Computed values

Er3Cu3Sb4 [I-43d] was studied in DFT (r2SCAN), where its volume of the unit cell (40 atoms) equals 854.4 Å³ and its volume per atom equals 21.36 Å³.

Within r²SCAN+D4, In4Sb3As [P-43m, #215] is found to have a volume of the unit cell of 265.2 Å³ and a number of formula units Z of 1.

MgSn3Se3Te [Pmm2, #25] was studied in MACE-MPA-0 (machine-learned potential), where its volume of the unit cell equals 220.4 Å³ and its number of formula units Z equals 1.

AuPSeS [P1, #1] was studied in optB88-vdW, where its volume of the unit cell (Z = 2) equals 194.1 Å³.